Simulation summary

With HSE06 with r²SCAN's spin-orbit shift, we obtain for 1L-GaGeTe/1L-InSe a calculated band gap of the bottom layer of 2.39 eV and a calculated band gap of the top layer of 1.58 eV. Calculations on YOI on InSe with HSE06 with r²SCAN's spin-orbit shift yield a calculated band gap of the bottom layer of 2.39 eV and a calculated band gap of the top layer of 4.44 eV.